First-principles data

Ni5O8 (space group Imm2) by r2SCAN+U shifted to the HSE06 gap => calculated onset–gap separation (E_onset − E_gap) 0.42 eV, direct optical absorption onset E_onset at 10 μm⁻¹ 2.02 eV, coefficient of direct absorption for 589 nm light 12 per μm, ideal solar conversion efficiency of a 0.5 micron thick PV cell without phonon-assisted absorption 18.2 %
monoclinic Na₄PbSi₂Se₆ (space group C2) by r2SCAN shifted to the HSE06 gap with spin–orbit coupling => calculated onset–gap separation (E_onset − E_gap) 0.32 eV, direct optical absorption onset E_onset at 10 μm⁻¹ 2.90 eV, coefficient of direct absorption for 589 nm light 0.00 per μm, ideal solar conversion efficiency of a 0.5 micron thick PV cell without phonon-assisted absorption 9.1 %
Rb2CrI5 (space group Cm) by r2SCAN+U+rVV10 shifted to the HSE06 gap => calculated onset–gap separation (E_onset − E_gap) 0.19 eV, direct optical absorption onset E_onset at 10 μm⁻¹ 2.05 eV, coefficient of direct absorption for 589 nm light 11 per μm, ideal solar conversion efficiency of a 0.5 micron thick PV cell without phonon-assisted absorption 25.6 %
CsSnI2Br perovskite (space group P4/mmm) by r2SCAN+rVV10 shifted to the HSE06 gap => calculated onset–gap separation (E_onset − E_gap) 0.06 eV, direct optical absorption onset E_onset at 10 μm⁻¹ 1.61 eV, coefficient of direct absorption for 589 nm light 24 per μm, ideal solar conversion efficiency of a 0.5 micron thick PV cell without phonon-assisted absorption 12.7 %
tetragonal Ag₂HgCl₄ (space group I4̄2m) by r2SCAN+rVV10 shifted to the HSE06 gap => calculated onset–gap separation (E_onset − E_gap) 0.02 eV, direct optical absorption onset E_onset at 10 μm⁻¹ 3.88 eV, coefficient of direct absorption for 589 nm light 0.00 per μm, ideal solar conversion efficiency of a 0.5 micron thick PV cell without phonon-assisted absorption 11.0 %
orthorhombic Rb₂K₂P₃ (space group Cmcm) by r2SCAN+rVV10 shifted to the HSE06 gap => calculated onset–gap separation (E_onset − E_gap) 0.23 eV, direct optical absorption onset E_onset at 10 μm⁻¹ 0.98 eV, ideal solar conversion efficiency of a 0.5 micron thick PV cell without phonon-assisted absorption 18.5 %
tetragonal FrI₂F (space group P4/mmm) by r2SCAN+rVV10 shifted to the HSE06 gap => calculated onset–gap separation (E_onset − E_gap) 1.29 eV, direct optical absorption onset E_onset at 10 μm⁻¹ 3.56 eV, coefficient of direct absorption for 589 nm light 0.00 per μm, ideal solar conversion efficiency of a 0.5 micron thick PV cell without phonon-assisted absorption 3.0 %
monoclinic Na₂B₂Se₇ (space group C2/c) by r2SCAN shifted to the HSE06 gap => calculated onset–gap separation (E_onset − E_gap) 0.25 eV, direct optical absorption onset E_onset at 10 μm⁻¹ 3.08 eV, coefficient of direct absorption for 589 nm light 0.00 per μm, ideal solar conversion efficiency of a 0.5 micron thick PV cell without phonon-assisted absorption 7.6 %
BaLa2CrO5 (space group Immm) by r2SCAN+U shifted to the HSE06 gap => calculated onset–gap separation (E_onset − E_gap) 0.18 eV, direct optical absorption onset E_onset at 10 μm⁻¹ 4.93 eV, coefficient of direct absorption for 589 nm light 1.9 per μm, ideal solar conversion efficiency of a 0.5 micron thick PV cell without phonon-assisted absorption 21.6 %
monoclinic SrSn₅Se₆ (space group C2/m) by r2SCAN shifted to the HSE06 gap with spin–orbit coupling => calculated onset–gap separation (E_onset − E_gap) 0.33 eV, direct optical absorption onset E_onset at 10 μm⁻¹ 1.14 eV, coefficient of direct absorption for 589 nm light 58 per μm, ideal solar conversion efficiency of a 0.5 micron thick PV cell without phonon-assisted absorption 5.5 %
Na2CdPuS4 (space group P2/m) by r2SCAN shifted to the HSE06 gap => calculated onset–gap separation (E_onset − E_gap) 0.16 eV, direct optical absorption onset E_onset at 10 μm⁻¹ 2.04 eV, coefficient of direct absorption for 589 nm light 12 per μm, ideal solar conversion efficiency of a 0.5 micron thick PV cell without phonon-assisted absorption 25.5 %
monoclinic BaV₄O₉ (space group P2/c) by r2SCAN+U shifted to the HSE06 gap => calculated onset–gap separation (E_onset − E_gap) 0.05 eV, direct optical absorption onset E_onset at 10 μm⁻¹ 2.83 eV, coefficient of direct absorption for 589 nm light 0.00 per μm, ideal solar conversion efficiency of a 0.5 micron thick PV cell without phonon-assisted absorption 10.5 %
orthorhombic BaBeTh₂N₄ (space group Cmcm) by r2SCAN shifted to the HSE06 gap with spin–orbit coupling => calculated onset–gap separation (E_onset − E_gap) 0.84 eV, direct optical absorption onset E_onset at 10 μm⁻¹ 3.37 eV, coefficient of direct absorption for 589 nm light 0.21 per μm, ideal solar conversion efficiency of a 0.5 micron thick PV cell without phonon-assisted absorption 10.3 %
trigonal LuSc₂N₃ (space group P3̄m1) by r2SCAN shifted to the HSE06 gap => calculated onset–gap separation (E_onset − E_gap) 0.96 eV, direct optical absorption onset E_onset at 10 μm⁻¹ 1.90 eV, coefficient of direct absorption for 589 nm light 17 per μm, ideal solar conversion efficiency of a 0.5 micron thick PV cell without phonon-assisted absorption 9.6 %
P3-type NaVS₂ by r2SCAN shifted to the HSE06 gap => calculated onset–gap separation (E_onset − E_gap) 0.05 eV, direct optical absorption onset E_onset at 10 μm⁻¹ 1.71 eV, coefficient of direct absorption for 589 nm light 17 per μm, ideal solar conversion efficiency of a 0.5 micron thick PV cell without phonon-assisted absorption 28.2 %
monoclinic RbTlNbBr₆ (space group C2/c) by r2SCAN+rVV10 shifted to the HSE06 gap => calculated onset–gap separation (E_onset − E_gap) 0.11 eV, direct optical absorption onset E_onset at 10 μm⁻¹ 1.51 eV, coefficient of direct absorption for 589 nm light 0.00 per μm, ideal solar conversion efficiency of a 0.5 micron thick PV cell without phonon-assisted absorption 14.8 %
In2V2O7 (space group Cm) by r2SCAN+U shifted to the HSE06 gap => calculated onset–gap separation (E_onset − E_gap) 0.18 eV, direct optical absorption onset E_onset at 10 μm⁻¹ 2.58 eV, coefficient of direct absorption for 589 nm light 0.00 per μm, ideal solar conversion efficiency of a 0.5 micron thick PV cell without phonon-assisted absorption 11.7 %
monoclinic ordered Na₀.₅Li₁.₅PaSe₃ (space group C2/m) by r2SCAN shifted to the HSE06 gap => calculated onset–gap separation (E_onset − E_gap) 0.07 eV, direct optical absorption onset E_onset at 10 μm⁻¹ 3.98 eV, coefficient of direct absorption for 589 nm light 2.8 per μm, ideal solar conversion efficiency of a 0.5 micron thick PV cell without phonon-assisted absorption 19.2 %
Cs3ReCl2F6 (space group C2/m) by r2SCAN shifted to the HSE06 gap => calculated onset–gap separation (E_onset − E_gap) 0.02 eV, ideal solar conversion efficiency of a 0.5 micron thick PV cell without phonon-assisted absorption 4.8 %
monoclinic Ca₂Zn₂P₃ (space group C2/m) by r2SCAN shifted to the HSE06 gap => calculated onset–gap separation (E_onset − E_gap) 0.71 eV, direct optical absorption onset E_onset at 10 μm⁻¹ 2.42 eV, coefficient of direct absorption for 589 nm light 5.6 per μm, ideal solar conversion efficiency of a 0.5 micron thick PV cell without phonon-assisted absorption 18.6 %
Cs2PbI2Br2 (space group I4/mmm) by r2SCAN+rVV10 shifted to the HSE06 gap => calculated onset–gap separation (E_onset − E_gap) 0.01 eV, direct optical absorption onset E_onset at 10 μm⁻¹ 3.63 eV, coefficient of direct absorption for 589 nm light 0.00 per μm, ideal solar conversion efficiency of a 0.5 micron thick PV cell without phonon-assisted absorption 9.2 %
triclinic antimony thiophosphate (space group P1̄) by r2SCAN+rVV10 shifted to the HSE06 gap => calculated onset–gap separation (E_onset − E_gap) 0.14 eV, direct optical absorption onset E_onset at 10 μm⁻¹ 3.10 eV, coefficient of direct absorption for 589 nm light 0.00 per μm, ideal solar conversion efficiency of a 0.5 micron thick PV cell without phonon-assisted absorption 5.9 %
K2U3SnS8 (space group R3m) by r2SCAN+rVV10 shifted to the HSE06 gap => calculated onset–gap separation (E_onset − E_gap) 0.14 eV, direct optical absorption onset E_onset at 10 μm⁻¹ 2.36 eV, coefficient of direct absorption for 589 nm light 0.00 per μm, ideal solar conversion efficiency of a 0.5 micron thick PV cell without phonon-assisted absorption 15.4 %
orthorhombic GdTbAg₂Te₄ (space group Cmm2) by r2SCAN+rVV10 shifted to the HSE06 gap (remark: 4f levels left out) => calculated onset–gap separation (E_onset − E_gap) 0.47 eV, direct optical absorption onset E_onset at 10 μm⁻¹ 2.38 eV, coefficient of direct absorption for 589 nm light 3.4 per μm, ideal solar conversion efficiency of a 0.5 micron thick PV cell without phonon-assisted absorption 19.2 %